First-principles data

HfTa<sub>2</sub>Ga<sub>4</sub> (space group I4/mmm), (112) slab by r²SCAN → surface energy per unit area 1.91 J/m2